DFT results

Within r²SCAN, hexagonal BiC2Hf4P [P-6m2] (remark: metallic, and in good metals electrons carry most of the heat) is found to have a ratio of bulk modulus to shear modulus of 1.72, a longitudinal sound velocity of 4.75 km s⁻¹, a shear wave velocity of 2.72 km s⁻¹, a Debye sound velocity v_D of 3.02 km s⁻¹, a Θ_D of 352 K and a κ_min of 0.87 W m⁻¹ K⁻¹.
trigonal InO8ScW2 [P-3m1] was studied in r2SCAN+U, where its ratio of bulk modulus to shear modulus equals 2.00, its longitudinal sound velocity equals 3.56 km s⁻¹, its shear wave velocity equals 1.95 km s⁻¹, its Debye sound velocity v_D equals 2.17 km s⁻¹, its Θ_D equals 247 K and its κ_min equals 0.60 W m⁻¹ K⁻¹.